Computed values

SmPmTl2Se4 [P2/m, monoclinic] / r2SCAN+rVV10 / hole effective mass perpendicular to the ab plane 0.18 m0 / mh* (∥ a) 0.39 m0 / mh* (∥ b) 0.39 m0
YTeBr [Pmmn] / SOGGA11 / average electron effective mass 1.89 m0